First-principles data

CuAu-I ordered InGaAs2 [P-4m2], Sn on In's site next to a vacancy of Ga, an ordered alloy by HSE06 (remark: Sn_In–v_Ga can rearrange into a lower defect; v_Ga can rearrange into a lower defect) => binding energy (positive if they attract) (Fermi level at the valence band's top) 0.28 eV, binding energy (positive if they attract) (Fermi level at mid-gap) 0.59 eV, binding energy (positive if they attract) (Fermi level at the conduction band's bottom) 0.82 eV, binding energy (positive if they attract) (between neutral defects) 0.91 eV